Computed values

When ZnMnFe4O8 (space group F-43m, cubic) is calculated with DFT-r2SCAN, the shear modulus G is 68 GPa and the E is 181 GPa.
We ran DFT-PBEsol on Ga4As3Bi (space group Amm2, orthorhombic) (remark: without LO-TO splitting) and found that its highest Γ-point phonon frequency is 253 1/cm.
When C3H5NS2 (space group P-1, triclinic) (at 6 GPa) is calculated with PBE0, the theoretical direct band gap is 4.106 eV.
When MgBeHg2Te4 (space group P3m1, trigonal) is calculated with DFT-PBEsol, the frequency of the lowest Γ-point optical mode (negative values denote imaginary frequencies) is 18.05 1/cm.
We ran DFT-r2SCAN on Ba6Ga5N (space group R-3c, rhombohedral) and found that its ⟨q_Bader⟩(Ba) is 1.12 e, its ⟨q_Bader⟩(Ga) is -0.97 e and its ⟨q_Bader⟩(N) is -1.84 e.
When Rh5Cu (space group Cm, monoclinic) is calculated with DFT-r2SCAN, the distance between the nearest rhodium and copper atoms is 2.64 Å and the dNN(Rh–Rh) is 2.64 Å.
We ran r2SCAN with HSE06 band edges on Ni3Si deposited on O-terminated diamond (111) (remark: this method failed its lab check) and found that its Ec − EF at the interface is 4.26 eV and its EF − Ev at the interface is 1.04 eV.
We ran r2SCAN, for the best-conducting or the mean polarisation on Zr8Sn4CN3 (space group P-3m1, trigonal) (remark: above a zero of ε1 at 1.92 eV that is too damped to count) and found that its lowest plasmon energy (best-conducting or mean polarization) is 15.93 eV.
When CrCoNi (space group Imm2, orthorhombic) is calculated with r2SCAN + SOC, the Co orbital magnetic moment (spin quantization axis along b) is 0.064 μB and the Ni orbital magnetic moment (spin quantization axis along b) is 0.002 μB.
When a-Ge19Se69.7Te11.3 is calculated with r2SCAN+D3 (remark: a learned potential made the glass), the ΔEf is -0.080 eV per atom.
When HfPtCo2Ni2 (space group P-4m2) (2 + 2 superlattice) is calculated with SevenNet-0 (machine-learned potential), the heat of formation is -0.48 eV per atom.
When a vacant oxygen site in Ca2ZnO3 (space group Cmc2_1, orthorhombic) (site 4a at 0 0.37 0.05) is calculated with r2SCAN with HSE06 band edges (remark: further charges may be stable), the charge-state transition level (2+/+) referenced to the VBM is 2.45 eV, the charge-state transition level (2+/+) under the CBM is 1.62 eV, the charge-state transition level (+/0) referenced to the VBM is 2.47 eV and the charge-state transition level (+/0) under the CBM is 1.60 eV.
When Cd2Ge3O8 (space group C2/m, monoclinic) (+2.4% uniaxial strain along [100]) is calculated with DFT-HSE06, the theoretical energy band gap is 3.47 eV.
We ran DFT (LDA) on InGa3N2As2(010) (space group Cm, monoclinic) (3.6 Å film) and found that its surface EA is 3.62 eV.
When Bi2Ge2S5 (space group P2_1/m, monoclinic) is calculated with r2SCAN+rVV10, the theoretical smallest direct band-gap energy Eg,dir is 1.06 eV.
We ran DFT (LDA) on Cu3N (space group Pm-3m, cubic) (+1.6% biaxial strain in the (110) plane, other dimensions held) and found that its strain energy is 6.294 meV/atom and its mean in-plane stress (negative in compression) is 4.826 GPa.
When AcGaN (space group P4/nmm, tetragonal) is calculated with r2SCAN+rVV10, the theoretical energy band gap is 0.00 eV.
When Bi2ThO4Se (space group P4/mmm, tetragonal) is calculated with DFT-r2SCAN, the ΔE_hull is 34 meV/atom, the E_coh per atom is 5.24 eV per atom, the ρ is 9.51 g cm⁻³ and the E_form (SOC) is -2.081 eV per atom.
When TiAgGa2 (space group P4/mmm, tetragonal) is calculated with DFT-r2SCAN, the K0 is 117 GPa.
We ran DFT-r2SCAN on SrRh4P2 (space group P4_2/mnm, tetragonal) and found that its ε′(633 nm) is -6.3 and its imaginary part of the dielectric function at 633 nm is 30.
When LaPt2Ge2 (space group P21/c) is calculated with DFT-r2SCAN, the single-crystal elastic constant C11 is 189 GPa, the single-crystal elastic constant C12 is 110 GPa, the single-crystal elastic constant C13 is 105 GPa, the single-crystal elastic constant C22 is 208 GPa, the single-crystal elastic constant C23 is 86.0 GPa and the single-crystal elastic constant C33 is 222 GPa.
When Fe2P-type Pt2Ge is calculated with r2SCAN + SOC (remark: The undoped crystal's own electrons and holes change the coefficient by 10 μV/K or more up to 10²¹ per cm³ at 300 K, up to 10²¹ at 600 K and up to 10²¹ at 900 K, and the second set's often at heavier doping and lower temperature too. Those values hang on the overlap, and on giving electrons and holes the same relaxation time. HSE06 gives these bands no gap), the σa/τ (undoped, 300 K) is 250 ×10¹⁸ per Ω m s, the σa/τ (undoped, 600 K) is 250 ×10¹⁸ per Ω m s, the σa/τ (undoped, 900 K) is 250 ×10¹⁸ per Ω m s, the ratio of c-axis electrical conductivity to relaxation time at 300 K without doping is 470 ×10¹⁸ per Ω m s, the ratio of c-axis electrical conductivity to relaxation time at 600 K without doping is 460 ×10¹⁸ per Ω m s and the ratio of c-axis electrical conductivity to relaxation time at 900 K without doping is 460 ×10¹⁸ per Ω m s.
When TiNbNi (space group Fmmm, orthorhombic) is calculated with DFT-r2SCAN, the shear modulus G is 58.6 GPa, the E is 158 GPa, the Poisson ratio (ν) is 0.35, the ρ is 7.33 g cm⁻³, the incompressibility K is 178 GPa and the universal anisotropy factor AU is 0.80.
When a neutral vacant fluorine site in Ag2F5 (space group P-1, triclinic) (site 2i at 0.47 0.57 0.88, F-rich) is calculated with DFT-r2SCAN, the formation energy before relaxation is 2.13 eV and the change in net magnetic moment is 1 μB.